First-principles data

Q: What does r²SCAN+U give for Sr4Mn3Ge3O15 [P6_3/m, No. 176]?
A: The site moments (Mn) is 3.20 μB.

Task: estimate the r²SCAN+rVV10 result for PbSnAt4 [P2/m, No. 10].
Answer: electrons per atom (filled shells, Pb 6s) 2.0, band centre from the valence band top (filled shells, Pb 6s) -7.71 eV, electrons per atom (filled shells, Pb 6p) 1.7, band centre from the valence band top (filled shells, Pb 6p) -3.09 eV, electrons per atom (filled shells, Sn 5s) 2.0 and band centre from the valence band top (filled shells, Sn 5s) -5.76 eV

Q: What does PBEsol give for PdCoIn2 [Fm-3m]?
A: The lowest optical phonon at the zone centre (negative if imaginary) is 116.6 cm⁻¹.

Q: What does r2SCAN give for Ti4Te5S [C2/m]?
A: The resistivity times mean free path along worst axis is 169 ×10⁻¹⁶ Ω m².

Q: What does r2SCAN give for La6InGe2 [Immm, No. 71]?
A: The states at the Fermi level per eV per atom of its element (La 5d) is 0.90, the states at the Fermi level per eV per atom of its element (La 4f) is 0.075, the states at the Fermi level per eV per atom of its element (In 5s) is 0.023, the states at the Fermi level per eV per atom of its element (In 5p) is 0.22, the states at the Fermi level per eV per atom of its element (Ge 4s) is 0.006 and the states at the Fermi level per eV per atom of its element (Ge 4p) is 0.15.

Task: estimate the r²SCAN with HSE06 band edges result for O_{i} in Pb2B2O5 [P1, No. 1] (remark: further charges may be stable).
Answer: unpaired electrons (charge 0) 0.00, unpaired electrons (charge -1) 1 and unpaired electrons (charge -2) 0.00

Q: What does r2SCAN give for Be4B6O12Se [I-43m, No. 217]?
A: The gap slope with pressure is 55.1 meV/GPa, the computed gap slope with log volume is -11.3 eV, the computed least direct gap slope with log volume is -11.3 eV and the hydrostatic bulk modulus is 204 GPa.

Task: estimate the r2SCAN result for Zr3Ti2Si3 [Cmcm, No. 63] ((100) biaxial strain, ε = -0.5%).
Answer: longest distance from Zr to its first shell of neighbours 3.063 Å

Task: estimate the r²SCAN+rVV10 result for Hg2P3Cl [C2/c, No. 15].
Answer: largest acousto-optic figure of merit for longitudinal sound 116.61 10⁻¹⁵ s³/kg, largest Brillouin figure n⁷p²/ρv 794 10⁻⁹ m² s/kg, change of the mean refractive index with pressure 11.02 10⁻³ per GPa and largest stress-optic coefficient 49.03 per TPa

Task: estimate the r²SCAN+rVV10 result for SrAt3 [P2_1/m, No. 11].
Answer: width of hyperbolic range 2.63 eV and mean interband ε2 from 800 to 2500 nm 0.06

Q: What does r²SCAN+SOC give for p-type carriers in cubic antiperovskite Sr3BiN (remark: The undoped crystal's own electrons and holes change the coefficient by 10 μV/K or more up to 10¹⁸ per cm³ at 600 K and up to 10¹⁹ at 900 K, and the second set's often at heavier doping and lower temperature too. Those values hang on the gap, and on giving electrons and holes the same relaxation time. r2SCAN usually makes a gap too narrow. HSE06 gives these bands a gap of 0.58 eV)?
A: The Seebeck coefficient at 900 K (doping 1e+18 per cm³) is 43 μV/K, the Seebeck coefficient at 900 K (doping 1e+19 per cm³) is 228 μV/K, the Seebeck coefficient at 900 K (doping 1e+20 per cm³) is 152 μV/K and the Seebeck coefficient at 900 K (doping 1e+21 per cm³) is 87 μV/K.

Q: What does r2SCAN give for NiZn6 [Cmcm, No. 63]?
A: The wavelength (dip in reflectance) is 580 nm and the reflectance (dip in reflectance) is 61 %.

Task: estimate the r2SCAN result for Sc3Ru2Rh [P4/mmm, No. 123].
Answer: mean Bader charge (Sc) 1.51 e, mean Bader charge (Ru) -1.52 e and mean Bader charge (Rh) -1.47 e

Task: estimate the r2SCAN result for MgMn6Sn6 [P6/mmm, No. 191].
Answer: volume 19.1 Å³/atom

Task: estimate the r2SCAN result for MnCo3As4 [P2/m, No. 10].
Answer: bulk modulus 112 GPa

Task: estimate the r²SCAN+U result for ZnMnF4 [P21/c] (at 300 K).
Answer: cubic forces at classical thermal displacements percent of harmonic 22, four phonon percent of heat carrying phonons scattering 13 and tunnelling percent of conductivity 12

Q: What does HSE06 give for NaAgAl2S4 [I-4, No. 82] ((001) biaxial strain, ε = +1%)?
A: The computed smallest direct gap is 3.783 eV, the energy relative to the unstrained cell is 0.640 meV/atom and the mean in-plane stress, positive in tension is 0.462 GPa.

Q: What does r2SCAN give for RuRh [P-3m1, No. 164]?
A: The states at the Fermi level is 1.02 per eV per atom.

Q: What does r2SCAN give for a randomly mixed alloy of Bi0.875Y0.125VO4 [I4_1/amd, No. 141]?
A: The mixing energy is 1.2 meV/atom, the interaction parameter is 0.067 eV per shared site, the density is 6.03 g/cm³ and the volume above Vegard's law is 0.0 %.

Task: estimate the r²SCAN with HSE06 band edges result for H_{i} in CdGaON [Pca2_1, No. 29] (defect formation energy minimized over growth conditions).
Answer: formation energy with Fermi level at valence band top (charge +1) -0.61 eV and formation energy with Fermi level at valence band top (charge 0) 1.03 eV

Q: What does r2SCAN give for Mn3RuAl4 [Pmma]?
A: The mean energy of a set of vacancies is 0.91 eV.

Task: estimate the r²SCAN+rVV10 result for La4N3 [R-3m].
Answer: log moment slope with log volume -1.45 and hydrostatic bulk modulus 73.3 GPa

Q: What does r²SCAN+U give for SrFeF5 [P2_1/c, No. 14]?
A: The mean field temperature is 141 K and the Curie Weiss temperature is -144 K.

Q: What does SevenNet-l3i5 (machine-learned potential) give for Ba8Ga3FeSe4 [Cm, No. 8]?
A: The formation energy is -1.08 eV/atom.